{"compound": "Al2RuTi", "space_group": "F-43m", "method": "MS2", "unit-cell volume [Å³]": 229.3, "number of formula units Z": 4}